{"compound": "Cr", "space_group": "Im-3m", "method": "PET-OMat-S (machine-learned potential)", "cell volume V (2 atoms) [Å³]": 23.15, "volume per atom [Å³]": 11.57}
{"compound": "body-centered tetragonal In", "method": "SevenNet-0 (machine-learned potential)", "remark": "doubtful", "cell volume V (2 atoms) [Å³]": 55.32, "volume per atom [Å³]": 27.66}
{"compound": "Cu2TeI6", "space_group": "R-3", "method": "r²SCAN+rVV10", "cell volume V (hexagonal axes) [Å³]": 942.2, "number of formula units Z": 3}
{"compound": "In2Sn", "space_group": "C2/m", "method": "PBEsol", "cell volume V [Å³]": 153.9, "number of atoms in the cell": 6}
{"compound": "Nb3S", "space_group": "Pm-3n", "method": "PET-OMAD-S (machine-learned potential)", "cell volume V (8 atoms) [Å³]": 125.8, "volume per atom [Å³]": 15.73}
{"compound": "AgTaI6", "space_group": "C2/m", "method": "HSE06+D3", "cell volume V (Z = 2) [Å³]": 621.7}
{"compound": "ZrVGe", "space_group": "I4/mmm", "method": "HSE06", "cell volume V (Z = 4) [Å³]": 200.2, "volume per atom [Å³]": 16.68}
{"compound": "InGa3As3N", "space_group": "Pm", "method": "PET-OMAD-S (machine-learned potential)", "cell volume V (8 atoms) [Å³]": 164.9}
{"compound": "Be2GaPN4", "space_group": "Pmn21", "method": "r2SCAN", "cell volume V [Å³]": 137.6, "number of atoms in the cell": 16}
{"compound": "Cd3Al2Ge3O12 garnet", "method": "r2SCAN", "cell volume V (160 atoms) [Å³]": 1768}
{"compound": "Au2Pb", "space_group": "Fd-3m", "method": "PET-OMat-S (machine-learned potential)", "cell volume V (Z = 8) [Å³]": 533.6}
{"compound": "OsSbS", "space_group": "P21/c", "method": "r2SCAN", "cell volume V (12 atoms) [Å³]": 224.2, "volume per atom [Å³]": 18.68}
{"compound": "TaRhCu", "space_group": "Ama2", "method": "r2SCAN", "cell volume V [Å³]": 174.2, "number of formula units Z": 4}
{"compound": "Ga2CO", "space_group": "R-3m", "method": "MACE-MPA-0 (machine-learned potential)", "cell volume V (hexagonal axes, 24 atoms) [Å³]": 279.4, "volume per atom [Å³]": 11.64}
{"compound": "Zr4C3Br2", "space_group": "P-3m1", "method": "r2SCAN", "cell volume V (Z = 1) [Å³]": 155.3}
{"compound": "Cu2ZnSnS2Se2", "space_group": "P1", "method": "r2SCAN", "cell volume V [Å³]": 171.1, "number of formula units Z": 1}
{"compound": "Zn3FeO4", "space_group": "P1", "method": "r²SCAN+U", "cell volume V [Å³]": 286.6, "number of formula units Z": 3}
{"compound": "Ag9Li", "space_group": "P4/mmm", "method": "PBEsol", "cell volume V [Å³]": 164.1, "number of formula units Z": 1}
{"compound": "KSc2Hf3B8O2", "space_group": "R-3m", "method": "r2SCAN", "cell volume V (hexagonal axes) [Å³]": 519.8, "number of atoms in the cell": 48, "volume per atom [Å³]": 10.83}
{"compound": "LaAlHfO5", "space_group": "C2/c", "method": "LAK", "cell volume V (Z = 4) [Å³]": 428.8, "volume per atom [Å³]": 13.40}
{"compound": "NiB", "space_group": "Cmcm", "method": "r2SCAN", "cell volume V (Z = 4) [Å³]": 63.20}
{"compound": "Hf2N", "space_group": "P42/mnm", "method": "MS0", "cell volume V (6 atoms) [Å³]": 90.58}
{"compound": "MgHgSn2As4", "space_group": "I-4", "method": "r²SCAN+rVV10", "cell volume V [Å³]": 442.9, "number of formula units Z": 2}
{"compound": "CdZn2S3", "space_group": "P3m1", "method": "MACE-MPA-0 (machine-learned potential)", "cell volume V (12 atoms) [Å³]": 265.3}
{"compound": "Ca2ScNbO6", "space_group": "C2/m", "method": "r2SCAN", "cell volume V [Å³]": 246.4, "number of atoms in the cell": 20}
{"compound": "CoNiSi", "space_group": "Pnma", "method": "r2SCAN", "cell volume V [Å³]": 125.6, "number of formula units Z": 4}
{"compound": "Ti2Ni2Si", "space_group": "Immm", "method": "r2SCAN", "cell volume V (Z = 2) [Å³]": 134.0}
{"compound": "CsAu3O2", "space_group": "P-3m1", "method": "r2SCAN", "cell volume V (Z = 1) [Å³]": 156.9, "volume per atom [Å³]": 26.15}
{"compound": "Ba2Te", "space_group": "R-3m", "method": "r2SCAN", "cell volume V (hexagonal axes, Z = 3) [Å³]": 498.1}
{"compound": "CoNi2Si6", "space_group": "Immm", "method": "LDA", "cell volume V [Å³]": 225.4, "number of atoms in the cell": 18}
{"compound": "PbCu2(SeO3)3", "space_group": "P-1", "method": "r²SCAN+U", "cell volume V (Z = 4) [Å³]": 858.0, "volume per atom [Å³]": 14.30}
{"compound": "Cs3Sc8S12", "space_group": "P2/m", "method": "r2SCAN", "cell volume V [Å³]": 548.6, "number of formula units Z": 1}